formula; symmetry; functional; bulk modulus [GPa]; lab value
Ta2Nb3Pd; Cmmm; MACE-MPA-0 (machine-learned potential); 189; -
CoB2O4; Cc, no. 9; r2SCAN+U; 179; -
ZnK2Br4; P21/m, no. 11; r2SCAN+rVV10; 14; -
Sn4Ag4Nd3; Immm, no. 71; r²SCAN; 78; -
YMgCu; P-62m; r²SCAN; 63; -
Mo3STe5; P3m1, no. 156; rVV10; 40; -
LiCl; P63mc; r²SCAN; 26; LiCl (rocksalt, Fm-3m): bulk modulus 29.8 GPa (298 K, isothermal, from compiled compressibilities)
In8AgPt6; R-3, no. 148; r²SCAN; 124; -
GaIn3Te2S2; Pm, no. 6; r2SCAN+D3(BJ); 27; -
In4PSb3; I-42m, no. 121; r²SCAN; 49; -
AuAgZr6; I4/mmm, no. 139; r²SCAN; 110; -
Sr2NiIrGe2; Ibam; r2SCAN+rVV10; 34; -